Formula & Symmetry & Theory & Remark & Result \\
\hline
WMo$_2$STe$_5$ & Cm, no. 8 & rVV10 & - & unit cell volume (Z = 2) 459.8 Å³ \\
LaZrNbO$_6$ & P$\bar{3}$1c, no. 163 & SevenNet-l3i5 (machine-learned potential) & - & cell volume (Z = 2) 266.1 Å³; volume per atom 14.78 Å³ \\
Na$_2$LiN$_3$O$_6$ & Imm2, no. 44 & DFT-PBEsol & - & conventional cell volume (Z = 2) 292.8 Å³ \\
Ti$_2$FeAuCo$_2$Al$_2$ & P$\bar{4}$m2, no. 115 & SevenNet-l3i5 (machine-learned potential) & not the ground state; doubtful: it relaxed to a cell whose proportions differ from the given one's by over 8% & unit cell volume (8 atoms) 106.6 Å³; volume per atom 13.33 Å³ \\
BaSr$_2$Au$_9$ & R$\bar{3}$m, no. 166 & DFT-r2SCAN & - & cell volume V (hexagonal axes) 810.0 Å³; number of atoms in the cell 36; volume per atom 22.50 Å³ \\
LiMg$_2$In & Cmcm, no. 63 & DFT-r2SCAN & - & cell volume V (16 atoms) 333.1 Å³; volume per atom 20.82 Å³ \\
Hf$_4$Ge$_2$SbTe & Amm2, no. 38 & DFT-r2SCAN & - & conventional cell volume 338.6 Å³; number of atoms in the cell 16 \\
Ga$_4$PAs$_2$Sb & Pmm2, no. 25 & DFT-PBEsol & - & unit cell volume 186.5 Å³; number of formula units Z 1 \\
ZrIn2Al & I4/mmm & PET-OMat-S (machine-learned potential) & - & unit-cell volume 168.1 Å³; number of formula units Z 2 \\
La$_2$CdGa$_2$ & P4/mbm, no. 127 & DFT-r2SCAN & - & unit-cell volume (Z = 2) 263.2 Å³; volume per atom 26.32 Å³ \\
Hf$_3$Sb & Pm$\bar{3}$n, no. 223 & r²SCAN+D3(BJ) & - & conventional cell volume (8 atoms) 168.4 Å³ \\
ordered PbSe$_{0.5}$S$_{0.5}$ & P4/mmm, no. 123 & r²SCAN+rVV10 & - & conventional cell volume (4 atoms) 110.5 Å³; volume per atom 27.61 Å³ \\
Mn$_3$Ni$_8$Cu$_2$Ga$_3$ & P4/mmm, no. 123 & DFT-r2SCAN & - & unit cell volume (Z = 1) 187.2 Å³ \\
Tl$_3$GdO$_4$ & R$\bar{3}$m, no. 166 & DFT-r2SCAN & - & unit cell volume (hexagonal axes) 409.2 Å³; number of formula units Z 3 \\
IrNiGe$_2$ & Pmc2$_1$, no. 26 & PET-OMat-S (machine-learned potential) & - & unit-cell volume (8 atoms) 118.7 Å³; volume per atom 14.83 Å³ \\
ZnInGaTe$_2$Se$_2$ & C2, no. 5 & r²SCAN+rVV10 & - & unit cell volume 402.8 Å³; number of atoms in the cell 14 \\
AlZr$_3$N$_5$ & C2/m, no. 12 & DFT-r2SCAN & - & volume of the conventional unit cell 459.7 Å³; number of formula units Z 4; volume per atom 12.77 Å³ \\
NbTaC2 & P4/mmm & LAK & - & unit cell volume 45.65 Å³; number of formula units Z 1 \\
LuRhPdBi & F$\bar{4}$3m, no. 216 & DFT-r2SCAN & - & cell volume (16 atoms) 306.4 Å³ \\
Lu$_2$Sc$_2$InGa$_2$N$_7$ & Imm2, no. 44 & DFT-PBEsol & - & unit cell volume 321.6 Å³; number of atoms in the cell 28 \\
trigonal LaYZn₂In₂ & P3̄m1 & PET-MAD-S 1.6 (machine-learned potential) & - & cell volume V (6 atoms) 144.0 Å³; volume per atom 24.01 Å³ \\
Y$_3$PtZn$_3$Si$_2$ & P$\bar{6}$2m, no. 189 & PET-OMAD-S (machine-learned potential) & - & conventional cell volume 167.3 Å³; number of atoms in the cell 9 \\
Na2In3Ge & Cm & DFT-r2SCAN & - & unit cell volume 310.4 Å³; number of atoms in the cell 12; volume per atom 25.87 Å³ \\
Ca$_2$(CN$_2$)F$_2$ & P2/m, no. 10 & DFT-HSE06 & - & unit cell volume 104.6 Å³; number of atoms in the cell 7; volume per atom 14.94 Å³ \\